Ti2FeAuCo2Al2 in P-4m2 was studied in PBEsol+DMFT (remark: not the ground state), where its electronic heat capacity coefficient γ equals 24.224 mJ/(mol K²).
Within PBEsol+DMFT, the (0001) face of Pd2Se3 in R-3c (8.2-Å-thick slab) is found to have an electronic heat capacity coefficient γ of 18.310 mJ/(mol K²).
An isolated sheet of VNi2Te3 in P2_1/m (thickness 1 layer) was studied in PBEsol+DMFT, where its electronic heat capacity coefficient γ equals 8.580 mJ/(mol K²).
Within PBEsol+DMFT, an isolated sheet of CoPt3Se8 in R-3m (2L) is found to have an electronic heat capacity coefficient γ of 10.88 mJ/(mol K²).